When VHf2S3Se3 (space group P3m1) is calculated with PBEsol+DMFT, the Sommerfeld coefficient γ is 28.098 mJ/(mol K²).